[r²SCAN] scandium digermanide (ScGe2) (Cmcm, no. 63): interband contribution to ε_2 at 3 eV = 16, interband contribution to ε_2 at 5 eV = 11
[r²SCAN] YSc2Zn6 (P6/mmm, no. 191): Bader partial charge averaged over Y sites = 1.59 e, Bader partial charge averaged over Sc sites = 1.54 e, Bader partial charge averaged over Zn sites = -0.78 e